Calculated properties

With r²SCAN+rVV10, we obtain for Ba<sub>2</sub>LaAlS<sub>5</sub> in Cmc2<sub>1</sub> a conduction-band effective mass along a of 0.37 mₑ, an electron m* (∥ c) of 0.53 mₑ and an effective electron mass in the b direction of 1.4 mₑ.

Calculations on HfTiSn2S8 in P3m1 with r²SCAN+D3(BJ) yield a ΔH<sub>f</sub> of -1.1 eV atom⁻¹.